Computed values

DFT-PBEsol gives the (100) surface plane of tetragonal In₂ScY₂ (space group No. 127) (7.8 Å thin film) a surface energy per unit area of 1.43 J m-2. MACE-MPA-0 (machine-learned potential) gives the (110) surface plane of monoclinic PdPtTe₄ (space group No. 12) (7.9 Å thin film) a surface energy per unit area of 0.56 J m-2.